Computed values

## MgIr2Zn6 (R-3m)
r2SCAN meta-GGA results
Ir 5d partial density of states at the Fermi level per eV per Ir atom: 0.50
Zn 3d partial density of states at the Fermi level per eV per Zn atom: 0.006